Simulation summary

DFT-HSE06 predicts that Ag4Se2F in Cmcm has a computed bandgap energy of 0.00 eV. DFT-HSE06 predicts that InSbO3 in R3m (P = 6 GPa) has a computed bandgap energy of 4.64 eV. r²SCAN + SOC gives holes in In2AlSb3 in I-4m2 (remark: The undoped crystal's own electrons and holes change the coefficient by 10 μV/K or more up to 10¹⁹ per cm³ at 900 K, and the second set's often at heavier doping and lower temperature too. Those values hang on the gap, and on giving electrons and holes the same relaxation time. r2SCAN usually makes a gap too narrow. HSE06 gives these bands a gap of 0.70 eV) a largest ratio of power factor to scattering time at room temperature of 4.6 ×10¹⁰ W/(m K² s), a largest ratio of power factor to scattering time at 600 K of 15 ×10¹⁰ W/(m K² s) and a largest ratio of power factor to scattering time at 900 K of 29 ×10¹⁰ W/(m K² s). DFT-r2SCAN gives Ba4CaH10 in R-3m a hull distance of 66 meV per atom, a cohesive energy (E_coh) of 2.82 eV atom⁻¹ and a density ρ of 3.40 g/cm3. DFT-r2SCAN gives MgRh4ZnAl2 in P4/mmm an electric field gradient V_zz at Mg of -0.06 ×10²¹ V/m², an EFG asymmetry parameter η at the Mg site of 0.00, a Mg quadrupolar coupling constant C_Q (absolute value) of 0.286 MHz, a highest NQR transition frequency for Mg of 0.086 MHz, an electric field gradient V_zz at Rh of -0.68 ×10²¹ V/m² and an EFG asymmetry parameter η at the Rh site of 0.53. DFT-PBEsol predicts that Ag2ZnSiSe3S in Pmn21 has an average volume per atom of 22.6 Å³ per atom. DFT-r2SCAN gives Nb6IrAu in Pm-3 a plasma energy of 2.98 eV, a √⟨v_F²⟩ of 2.71 ×10⁵ m/s and a λ × ρ_0 of 16.6 ×10⁻¹⁶ Ω m². DFT-r2SCAN gives GdIrIn in P-62m a density ρ of 11.93 g/cm3, an energy above the convex hull of competing phases of -11 meV per atom, a cohesive energy (E_coh) of 5.28 eV atom⁻¹ and a N(E_F) of 0.65 per eV per atom.